Calculated properties

orthorhombic Cu₂ZnPbS₂Se₂ (Fmm2)
functional: PET-MAD-S 1.6 (machine-learned potential)
remark: without LO-TO splitting
highest Γ-point phonon frequency: 286 cm⁻¹

tetragonal Cd₃Mn₂Te₅ (I-4m2), at 300 K
functional: r2SCAN+rVV10
frequency ω at which the normalized cumulative κL of 100 nm grains reaches 50%: 32 cm⁻¹
frequency ω at which the normalized cumulative κL of 100 nm grains reaches 90%: 87 cm⁻¹

Ag2MgTiSe4 (I-4)
functional: r2SCAN+rVV10
hull distance: 90 meV atom⁻¹
cohesive energy of the solid: 3.80 eV per atom
ρ: 4.89 g/cm^3

InMoO4F (C2/m)
functional: r²SCAN
ΔEf: -2.2 eV per atom